Simulation summary

SrBiGaO4 [Cmcm] by r2SCAN → bulk modulus 84 GPa
IrY2Ge [P2_1/m, no. 11] by r2SCAN → nearest neighbours (Ir–Ge) 2.65 Å, nearest neighbours (Y–Ir) 2.85 Å
Ta6Mn5Fe [Immm] by r2SCAN → states at Fermi level with spin-orbit coupling 0.46 per eV per atom, cohesive energy with spin-orbit coupling 5.60 eV/atom
zincblende SiGe, nearest-neighbor F_i–F_i pair, ordered mixed crystal by HSE06 (remark: F_i–F_i(0) can rearrange into a lower defect; at or just beyond a band edge in HSE06) → transition level above valence band (0/-2) 1.09 eV, transition level below conduction band (0/-2) 0.00 eV
vanadium oxydifluoride [P1, no. 1] by r2SCAN+U → electrons per atom (filled shells, V 3d) 2.9, band centre from the valence band top (filled shells, V 3d) -3.71 eV, electrons per atom (filled shells, O 2p) 4.6, band centre from the valence band top (filled shells, O 2p) -3.73 eV, electrons per atom (filled shells, F 2p) 5.6, band centre from the valence band top (filled shells, F 2p) -4.86 eV
Ba2TeS4 [P2_1/m, no. 11] by r2SCAN+rVV10 → field gradient Vzz (Te) -32.7 ×10²¹ V/m², field gradient's asymmetry (Te) 0.20
MnNaF4 [P2_1/c, no. 14], temperature: 300 K by r2SCAN+U → lattice thermal conductivity 2.5 W/(m K), isotopically pure lattice thermal conductivity 2.5 W/(m K), lattice thermal conductivity in 100 nm grains 2.2 W/(m K), lattice thermal diffusivity 0.94 mm²/s, isochoric heat capacity 2.72 MJ/(m³ K), heat capacity weighted anharmonic linewidth percent of frequency 4.1
VTa2C3 [C2/m, no. 12] by r2SCAN → elastic constant (C44) 243 GPa, elastic constant (C55) 238 GPa, elastic constant (C66) 209 GPa, elastic constant (C15) -32.8 GPa, elastic constant (C25) 16.6 GPa, elastic constant (C35) -8.7 GPa
AgAtCl5 [P-1, no. 2] by r2SCAN+rVV10 → nearest neighbours (Ag–Cl) 2.43 Å, nearest neighbours (At–Cl) 2.52 Å
Ga2Pt2NiMnTi2 [P-4m2, no. 115] by r2SCAN → sizes of spin moments (with spin-orbit coupling, Mn) 3.41 μB, sizes of spin moments (with spin-orbit coupling, Ni) 0.42 μB, net spin moment (with spin-orbit coupling) 0.58 μB per formula unit
Mg4CuZn [I422] by r2SCAN → colour CIELAB (L*) 93, colour CIELAB (a*) 0.00, colour CIELAB (b*) 2, colour CIELAB (C*) 2
Al2CS [I-42d, no. 122], n-type carriers by HSE06+SOC → Seebeck coefficient at 900 K (doping 1e+18 per cm³) -519 μV/K, Seebeck coefficient at 900 K (doping 1e+19 per cm³) -325 μV/K, Seebeck coefficient at 900 K (doping 1e+20 per cm³) -164 μV/K
In2CdSrCl6 [P4mm, no. 99] by r2SCAN+rVV10 → field gradient Vzz (Sr) -1.95 ×10²¹ V/m², field gradient's asymmetry (Sr) 0.00, quadrupole coupling size (Sr) 14.4 MHz, highest NQR line (Sr) 2.40 MHz, field gradient Vzz (Cd) -0.79 ×10²¹ V/m², field gradient's asymmetry (Cd) 0.00
PtNiCo2N [P4/mmm, no. 123] by r2SCAN+SOC → orbital moments (spins along [110], Pt) 0.109 μB, orbital moments (spins along [110], N) 0.002 μB
LiNa5Cl6 [C2/m, no. 12] by r2SCAN → calculated least direct gap 6.09 eV
Ga2Ni6Ho3 [Im-3m, no. 229] by r2SCAN → absorption of a small sphere in water (400 to 700 nm) 18 μm²/μm³, absorption of a small sphere in water (700 to 1350 nm) 4.2 μm²/μm³
Cr2InTl3Se6 [C2/m, no. 12] by HSE06 → calculated band gap 0.00 eV
PbCd3Se2Te2 [Amm2], (010) surface, 5.0 Å film by HSE06 → surface energy 0.30 J/m2
HfSc [Pmma, no. 51] by r2SCAN, from the Fermi surface → mean plasma frequency 3.04 eV
Nb2LaBaO3N3 [P1, no. 1] by HSE06 → calculated band gap 2.82 eV
sinoite (disilicon dinitride oxide), nearest-neighbor C_N–V_N pair by HSE06 (remark: C_N–v_N can rearrange into a lower defect; v_N(+3) can rearrange into a lower defect; v_N can rearrange into a lower defect) → binding energy (positive if they attract) (Fermi level at the valence band's top) 0.11 eV
Cd5S2Se3 [R-3m, no. 166] by r2SCAN → lowest optical phonon at the zone centre (negative if imaginary) 30.56 cm⁻¹
KAg3O2 [Ibam] by HSE06 → calculated least direct gap 1.75 eV, calculated band gap with spin-orbit coupling 1.74 eV
InZn3O4 [I-42m, no. 121] by r2SCAN → resistivity at 300 K 41.0 μΩ cm
Ir2Hf2Mg [P4/mbm, no. 127] by r2SCAN → nearest neighbours (Hf–Ir) 2.73 Å, nearest neighbours (Mg–Ir) 2.99 Å
bismuth oxysulfide [Pnnm, no. 58] by r2SCAN shifted to the HSE06 gap+SOC → refractive index at long wavelengths 3.11, electronic permittivity 9.67, refractive index at 589 nm 3.68, birefringence at long wavelengths 0.280, birefringence at 589 nm 0.544, onset of direct absorption at 1 per μm 2.10 eV
InAsS3 [Pnma, no. 62], As_i defect, at the chemical potential limit most favorable to the defect by r2SCAN+rVV10 with HSE06 band edges → formation energy with Fermi level at valence band top (charge +3) -2.29 eV, formation energy with Fermi level at valence band top (charge +2) -0.85 eV, formation energy with Fermi level at valence band top (charge +1) 0.59 eV
BeHgO2 [I-42d, no. 122] by r2SCAN → hole mass (in the ab plane) 1.5 m_e, hole mass (along c) 12 m_e
monoclinic lanthanum dititanate by SCAN → formation energy -3.69 eV/atom
half-Heusler PtScSb [F-43m, no. 216], N_Sb defect, at the chemical potential limit most favorable to the defect by r2SCAN with HSE06 band edges (remark: further charges may be stable) → formation energy with Fermi level in mid gap 4.79 eV
tetragonal ZrO2(100) deposited on TiPtSn(110) by r2SCAN+rVV10 → work of separation 1.87 J/m², shortest distance across 1.80 Å, interface dipole -1.78 eV
NaGdTi2O6 [Pmn21] by r2SCAN → nearest neighbours (Ti–O) 1.88 Å, nearest neighbours (Na–O) 2.29 Å, nearest neighbours (Gd–O) 2.32 Å